DFT results

compound  space group  measured  functional  density [g/cm³]  cohesive energy [eV/atom]  states at Fermi level [per eV per atom]
Ga  Fm-3m  Ga (Cmce): density = 5.904 g/cm³ (near STP), cohesive energy = 2.87 eV per atom (heat of atomization)  DFT (r2SCAN)  6.49  2.70  0.40